First-principles data

Calculations on LaRhCuSn2 in P4/nmm with r2SCAN yield a unit cell volume (10 atoms) of 215.4 Å³.
Calculations on Ca₅Al₂Bi in I4/mcm with r2SCAN yield a unit cell volume (Z = 4) of 1004 Å³.
With r²SCAN+D4, we obtain for Cd₂O(SO₄) in C2/m a unit cell volume of 480.3 Å³ and a number of atoms in the cell of 32.
With LDA, we obtain for La₂NiGe₃ in Pmm2 a unit cell volume of 125.8 Å³ and a number of atoms in the cell of 6.
With SevenNet-l3i5 (machine-learned potential), we obtain for CsPb₂F₅ in I4/mmm a unit cell volume of 339.2 Å³ and a number of atoms in the cell of 16.
With r²SCAN+rVV10, we obtain for Y₇Ni₄Sb₃Te₆ in P31m a unit cell volume (20 atoms) of 546.8 Å³ and a volume per atom of 27.34 Å³.
With r2SCAN, we obtain for Zr₅BN₄ in I4/m a unit cell volume of 250.8 Å³, a number of atoms in the cell of 20 and a volume per atom of 12.54 Å³.
With PBE, we obtain for ordered Ge₁.₅SnSi₀.₅N₄ in Pm a unit cell volume of 191.8 Å³, a number of atoms in the cell of 14 and a volume per atom of 13.70 Å³.
Calculations on ordered In₀.₂₅Ga₀.₇₅P₀.₇₅As₀.₂₅ in Cm with MACE-MPA-0 (machine-learned potential) yield a unit cell volume of 366.8 Å³ and a number of atoms in the cell of 16.
Calculations on Mg₄Ga₄PN₃ in I4mm with r2SCAN yield a unit cell volume of 347.3 Å³ and a number of formula units Z of 2.
Calculations on GaAl₂B₂P₅ in Imm2 with r2SCAN yield a unit cell volume of 330.8 Å³, a number of formula units Z of 2 and a volume per atom of 16.54 Å³.
Calculations on Mg₅VRh₆ in Cmmm with PBEsol yield a unit cell volume of 346.3 Å³ and a number of formula units Z of 2.
Calculations on Sr₅Al₂Sn₇ in C2/m with r2SCAN yield a unit cell volume (56 atoms) of 1753 Å³.
With vdW-DF-cx, we obtain for WSSe in P-6m2 a unit cell volume of 113.4 Å³ and a number of formula units Z of 2.
With PBEsol, we obtain for VMo₂MnB₈ in R3m a unit cell volume (hexagonal axes, Z = 3) of 297.0 Å³ and a volume per atom of 8.250 Å³.
Calculations on ordered Ti₂NiSi₁.₅Ge₀.₅ in Amm2 with PBEsol yield a unit cell volume (20 atoms) of 276.2 Å³.
With optPBE-vdW, we obtain for In4GaPAs4 in Imm2 a unit cell volume (20 atoms) of 562.4 Å³.
With r²SCAN+rVV10, we obtain for Pa₂GeO₆ in P2₁/m a unit cell volume of 265.1 Å³ and a number of formula units Z of 2.
With r2SCAN, we obtain for Rh₇Pt in Immm a unit cell volume (16 atoms) of 222.5 Å³.
Calculations on Fr₃OI in P6₃/mmc with PET-MAD-S 1.6+D3(BJ) (machine-learned potential) yield a unit cell volume (Z = 2) of 426.6 Å³.
Calculations on CsCl-type MgRh in Pm-3m with PBEsol yield a unit cell volume of 29.28 Å³ and a number of formula units Z of 1.
Calculations on ordered Sn₀.₂₅Si₀.₂₅Ge₀.₅ in I4̄2d with PET-OMAD-S (machine-learned potential) yield a unit cell volume (16 atoms) of 392.5 Å³ and a volume per atom of 24.53 Å³.
Calculations on Sc4ZrAl5 in P4/mmm with r2SCAN yield a unit cell volume (Z = 1) of 191.5 Å³.
With SevenNet-l3i5 (machine-learned potential), we obtain for Mg3VNi4 in R-3m a unit cell volume (hexagonal axes, Z = 3) of 326.1 Å³ and a volume per atom of 13.59 Å³.
Calculations on CaGeF₆ in Fm3̄m with LDA yield a unit cell volume of 508.3 Å³ and a number of formula units Z of 4.
With r²SCAN+SOC, we obtain for La4Ru4AlGa in C2 a unit cell volume (20 atoms) of 442.9 Å³.
Calculations on KO₃I in P2₁/m with SevenNet-0 (machine-learned potential) (remark: doubtful: it relaxed to a cell whose proportions differ from the given one's by over 8%) yield a unit cell volume (10 atoms) of 212.0 Å³.
With r2SCAN, we obtain for Ti4MnBi2 in I4/mcm a unit cell volume of 560.6 Å³, a number of atoms in the cell of 28 and a volume per atom of 20.02 Å³.
With optB88-vdW, we obtain for Nb₄AlC₃ MAX phase a unit cell volume of 209.1 Å³ and a number of atoms in the cell of 16.
With PBEsol, we obtain for U₂PtC₂ in I4/mmm a unit cell volume (10 atoms) of 150.0 Å³.
Calculations on cubic LaAlO3 in Pm-3m with SevenNet-0+D3(BJ) (machine-learned potential) yield a unit cell volume of 54.18 Å³, a number of atoms in the cell of 5 and a volume per atom of 10.84 Å³.
With PBE, we obtain for NiAgAl₂ in R3m a unit cell volume (hexagonal axes) of 181.0 Å³ and a number of atoms in the cell of 12.